Calculated properties

formula; space group; system; method; γ [mJ/(mol K²)]
CoAlGe; Pnma; -; PBEsol+DMFT; 5.724
ScTiSi; P4/nmm; -; PBEsol+DMFT; 6.750
Ti2S3; C2/m; on the lattice of Sc2S3; PBEsol+DMFT; 24.850
TaVGa₂; Pm; -; PBEsol+DMFT; 3.696
Rh₃PtGa₂; P2/m; -; PBEsol+DMFT; 11.184
MoB3; R-3m; +1.6% biaxial strain in the (0001) plane; PBEsol+DMFT; 1.164
Sc₃NiZn₂; P4/mmm; (110)-oriented surface, 4.6 Å thin film; PBEsol+DMFT; 19.560
NbSn₂S₆; P-31m; ultrathin sheet, 1 layer thick; PBEsol+DMFT; 6.003
Fe₂Sb₃; R-3c; (10-11)-oriented surface, 7.8 Å thin film; PBEsol+DMFT; 53.55
Ni₂AgSn₄; R-3m; -; PBEsol+DMFT; 6.839
TaNi; P4/nmm; (001)-oriented surface, 5.8 Å thin film; PBEsol+DMFT; 8.766
TiAl₂; I4₁/amd; under 10 GPa; PBEsol+DMFT; 2.373
RuAgPtNiAl₄; Pmmm; -; PBEsol+DMFT; 5.248
CrRuFe₂; P4/mmm; -; PBEsol+DMFT; 20.512
Ir₂CoZn; R3m; (11-20)-oriented surface, 4.0 Å thin film; PBEsol+DMFT; 66.52
ZrCoHg; P-62m; -; PBEsol+DMFT; 9.516